Formula  Symmetry  Case  Theory  Result
inverse spinel NiFe2O4  Imma  transition: Curie  r²SCAN linear response  linear-response Curie–Weiss temperature Θ_CW -1156 K; spin-wave bandwidth (linear response) 181 meV; spin wave stiffness coefficient calculated by the linear-response method 1484 meV Å²
ordered Rb0.5Na0.5BeF3  C2/m  -  TASK  calculated TASK band gap indirectness (E_dir − E_g) 0.14 eV
MnAgAs  P4/nmm  -  r²SCAN+rVV10  largest atom-resolved magnetic moment 3.96 μ_B; saturation magnetization 0.00 T; energy of the lowest non-ferromagnetic order relative to the ferromagnetic state -386 meV per magnetic atom
LaAuSe2  P2/c  -  PBEsol  formation energy -1.16 eV per atom
α-Mg  -  P = 6 GPa  PBE  DOS within ~0.2 eV of E_F 0.375 states/eV per atom; ⟨v_F⟩ 9.729 10⁵ m/s; direction-averaged Drude plasma frequency 7.620 eV; intraband plasma frequency ω_p (E ∥ ab) 7.463 eV; bare c-axis plasma frequency ω_p,c 7.924 eV; bulk resistivity × MFP, directional mean 9.634 10⁻¹⁶ Ω m²
TaO2(ClO2)  P21  -  r²SCAN+rVV10  theoretical density 5.42 g/cm^3; signed distance to the hull of all other phases (positive above) 227 meV per atom; cohesion energy 5.16 eV per atom
Hf2ZrSnO8  P-42m  -  SevenNet-0 (machine-learned potential)  formation energy -2.99 eV per atom
RuBe2  P-62m  non-spin-polarized  r2SCAN  bulk modulus K 209 GPa
Ca2PN3  Cmc21  -  r2SCAN  formation energy -1.23 eV per atom
Ru2PdBe2  I4/mmm  -  r2SCAN  theoretical density 9.50 g/cm^3; cohesion energy 5.20 eV per atom; DOS at the Fermi level 0.57 per eV per atom
Al4Sb3P  P-43m  -  PBEsol  bulk modulus K 60 GPa
Ba8Ge8H3  Pm  -  r²SCAN+rVV10  volume 28.2 Å^3/atom
Ca2NCl  R-3m  -  G0W0 from r²SCAN  minimum direct gap from r²SCAN-based G₀W₀ 4.19 eV; E_g,dir − E_g (G0W0 on r2SCAN) 0.00 eV
Sr3FeSbO7  I4mm  -  r²SCAN+U  theoretical density 5.58 g/cm^3; signed distance to the hull of all other phases (positive above) 36 meV per atom
CsGeClI2  Pmmm  -  PET-OMat-S (machine-learned potential)  lowest zone-center optical phonon frequency (negative if imaginary) -179.8 1/cm
LaCo4B4  P42/n  -  r2SCAN  theoretical density 7.33 g/cm^3; signed distance to the hull of all other phases (positive above) 24 meV per atom; cohesion energy 5.65 eV per atom